formula & symmetry & system & functional & remark & result \\
\hline
CaMgO2 & Pmmn & - & r2SCAN meta-GGA & - & heat capacity C$_v$ at 50 K 5.2 J/(mol K); heat capacity C$_v$ at 100 K 27.2 J/(mol K); heat capacity C$_v$ at 200 K 63.6 J/(mol K); heat capacity C$_v$ at 298 K 80.0 J/(mol K); heat capacity C$_v$ at 600 K 94.0 J/(mol K); heat capacity C$_v$ at 1000 K 97.6 J/(mol K) \\
ScZrP & Pnma & - & r2SCAN meta-GGA & - & energy above the convex hull 57 meV/atom; cohesive energy 5.52 eV per atom; density of states at the Fermi level 0.63 per eV per atom; band value of the electronic specific heat coefficient 4.44 mJ/(mol K²); D$_{calc}$ 5.07 g/cm3 \\
BFN$_2$Sr$_2$ & Pnma & - & r2SCAN meta-GGA & - & vib. entropy (50 K) 12.0 J/(mol K); vib. entropy (100 K) 42.0 J/(mol K); vib. entropy (200 K) 99.6 J/(mol K); vib. entropy (298 K) 143.4 J/(mol K); vib. entropy (600 K) 231.6 J/(mol K); vib. entropy (1000 K) 303.0 J/(mol K) \\
Se$_4$SnV & C2/m & - & PBEsol+DMFT & - & Sommerfeld constant 22.140 mJ/(mol K²) \\
Co$_6$P$_4$Zr & P-6m2 & ε$_{biax}$ = +2.4% in the (10-10) plane & PBEsol+DMFT & - & Sommerfeld constant 26.91 mJ/(mol K²) \\
Co$_2$Ge$_2$HfZn & P-3m1 & - & PBEsol+DMFT & - & Sommerfeld constant 16.614 mJ/(mol K²) \\
La2ScVO6 & P21/c & - & r2SCAN+U & - & vib. entropy (50 K) 14 J/(mol K); vib. entropy (100 K) 52 J/(mol K); vib. entropy (200 K) 137 J/(mol K); vib. entropy (298 K) 211 J/(mol K); vib. entropy (600 K) 365 J/(mol K); vib. entropy (1000 K) 488 J/(mol K) \\
ZrTi3C2S2 & P3m1 & - & r2SCAN meta-GGA & - & energy above the convex hull 27 meV/atom; cohesive energy 6.54 eV per atom; density of states at the Fermi level 0.21 per eV per atom; band value of the electronic specific heat coefficient 3.92 mJ/(mol K²); D$_{calc}$ 5.07 g/cm3 \\
Cu$_2$MgPd & P4/mmm & - & r2SCAN meta-GGA & - & energy above the convex hull 64 meV/atom; cohesive energy 3.70 eV per atom; density of states at the Fermi level 0.20 per eV per atom; band value of the electronic specific heat coefficient 1.92 mJ/(mol K²); D$_{calc}$ 7.91 g/cm3 \\
BiCu2O2(AsO4) & Pnma & - & r2SCAN meta-GGA & - & vib. entropy (50 K) 20 J/(mol K); vib. entropy (100 K) 63 J/(mol K); vib. entropy (200 K) 148 J/(mol K); vib. entropy (298 K) 218 J/(mol K); vib. entropy (600 K) 367 J/(mol K); vib. entropy (1000 K) 489 J/(mol K) \\
amorphous molybdenum-niobium-titanium (59 at.% Mo, 25 at.% Nb and 16 at.% Ti) & - & - & r2SCAN meta-GGA & a learned potential made the glass; some cells are partly ordered & density of states at the Fermi level 0.92 per eV per atom; Sommerfeld parameter γ without mass enhancement 2.6 ×10⁻⁴ k_B/K per atom \\
Te$_3$Ti$_2$ & P2$_1$/m & - & r2SCAN+rVV10 & - & energy above the convex hull 0.0 meV/atom; cohesive energy 4.34 eV per atom; density of states at the Fermi level 0.44 per eV per atom; band value of the electronic specific heat coefficient 5.20 mJ/(mol K²); D$_{calc}$ 6.21 g/cm3; formation energy with SOC -0.863 eV per atom \\
Na$_5$SbSe$_8$W & C2 & element: Na & a learned potential, harmonic, on a structure that the potential relaxed and DFT didn't & - & upper edge divided by lower edge of the lowest-frequency gap in the phonon spectrum computed with a machine-learning force field (1 without a gap) 1.06; zero-point vibrational energy (ZPVE) from a machine-learning interatomic potential 24.4 meV/atom; vibrational entropy at 298 K from a machine-learning potential 634 J/(mol K); Na-projected average phonon frequency ⟨ω⟩ (ML potential) 127 1/cm; rms displacement of Na along one axis at 298 K from a machine-learned potential 0.226 Å \\
P$_2$Ru$_2$Y & I4/mmm & - & PBEsol+DMFT & - & Sommerfeld constant 4.950 mJ/(mol K²) \\
La$_4$P$_3$ & R-3m & - & r2SCAN+rVV10 & - & energy above the convex hull 37 meV/atom; cohesive energy 5.47 eV per atom; density of states at the Fermi level 0.43 per eV per atom; band value of the electronic specific heat coefficient 7.00 mJ/(mol K²); D$_{calc}$ 5.01 g/cm3 \\
Cs2KAgF6 & Fm-3m & - & r2SCAN meta-GGA & - & heat capacity C$_v$ at 50 K 96 J/(mol K); heat capacity C$_v$ at 100 K 159 J/(mol K); heat capacity C$_v$ at 200 K 210 J/(mol K); heat capacity C$_v$ at 298 K 228 J/(mol K); heat capacity C$_v$ at 600 K 244 J/(mol K); heat capacity C$_v$ at 1000 K 247 J/(mol K) \\
Co$_3$PdTe$_8$ & C2/m & -1.6% [010] uniaxial strain & PBEsol+DMFT & - & Sommerfeld constant 13.73 mJ/(mol K²) \\
Ag$_2$MgTe$_2$ & P-3m1 & - & r2SCAN meta-GGA & - & minimum optical phonon frequency ω$_{min}$ at the Γ point (imaginary modes negative) 58.36 1/cm; mean coefficient of linear thermal expansion at room temperature 21.38 ×10⁻⁶ K⁻¹; linear thermal expansion coefficient perpendicular to the c axis at room temperature 25.69 ×10⁻⁶ K⁻¹; linear thermal expansivity along c at room temperature 12.75 ×10⁻⁶ K⁻¹; heat-capacity-weighted average of the mode Grüneisen parameters at room temperature 2.111; heat capacity at constant pressure (300 K) 126.85 J/(mol K) \\
AuBr$_6$CuRb$_2$ & I4/mmm & - & r2SCAN+rVV10 & - & heat capacity C$_v$ at 50 K 161 J/(mol K); heat capacity C$_v$ at 100 K 212 J/(mol K); heat capacity C$_v$ at 200 K 238 J/(mol K); heat capacity C$_v$ at 298 K 244 J/(mol K); heat capacity C$_v$ at 600 K 248 J/(mol K); heat capacity C$_v$ at 1000 K 249 J/(mol K) \\
CoFeSb$_2$Ti$_2$ & I-42d & (110) surface plane, 6.2 Å thick film & PBEsol+DMFT & - & Sommerfeld constant 53.610 mJ/(mol K²) \\
amorphous SiC:H (55 at.% Si, 35 at.% C and 10 at.% H, 2.130 g/cm3) & - & - & r2SCAN+rVV10 & a learned potential made the glass & phonon contribution to the entropy at room temperature 1.49 k_B per atom; zero-point energy 103 meV/atom \\
Na$_3$NpS$_6$U$_2$ & C2/m & - & r2SCAN meta-GGA & - & energy above the convex hull 1 meV/atom; cohesive energy 4.83 eV per atom; density of states at the Fermi level 0.09 per eV per atom; band value of the electronic specific heat coefficient 2.4 mJ/(mol K²); D$_{calc}$ 5.65 g/cm3; formation energy with SOC -1.784 eV per atom \\
amorphous Al42Si36Hf22 oxynitride with 21% N & - & - & r2SCAN+rVV10 & a learned potential made the glass & phonon contribution to the entropy at room temperature 1.76 k_B per atom; zero-point energy 91.8 meV/atom \\
amorphous Ge25Si22Se53 & - & - & r2SCAN+rVV10 & a learned potential made the glass & phonon contribution to the entropy at room temperature 4.31 k_B per atom; zero-point energy 34.9 meV/atom \\